Simulation summary

crystal  space group  theory  result
Gd2O2Se  P-3m1  r2SCAN meta-GGA  unit cell volume (5 atoms) 90.20 Å³
LiCaSb  Pnma  r2SCAN meta-GGA  unit cell volume 294.8 Å³; number of formula units Z 4; volume per atom 24.57 Å³
MgCd2ZnTe4  I-4  DFT (PBEsol)  conventional cell volume 516.5 Å³; number of atoms in the cell 16
BAlSb2  #115  DFT (PBEsol)  unit cell volume 92.46 Å³; number of atoms in the cell 4
In2GaBi3  Cm  DFT (PBEsol)  unit cell volume 334.5 Å³; number of atoms in the cell 12; volume per atom 27.87 Å³
Ga5P2As3  #44  GFN1-xTB (tight binding)  unit cell volume 466.6 Å³; number of formula units Z 2
MgZrTe2  #194  MACE-MPA-0+D3(BJ) (machine-learned potential)  conventional cell volume (8 atoms) 191.5 Å³
HfMoN2  #62  DFT (PBEsol)  volume of the unit cell 170.3 Å³; number of formula units Z 4; volume per atom 10.64 Å³
CsRbHf4Zr4N10  Pmma  r2SCAN+rVV10  cell volume V 548.8 Å³; number of formula units Z 2
Ac3S4  #220  r2SCAN+rVV10  volume of the unit cell (28 atoms) 732.2 Å³
NbMo2Si6  Fmmm  r2SCAN+rVV10  unit cell volume (36 atoms) 493.6 Å³
Ba4Ca2SnGeTe8  #12  DFT (PBEsol)  unit cell volume 1142 Å³; number of atoms in the cell 32; volume per atom 35.68 Å³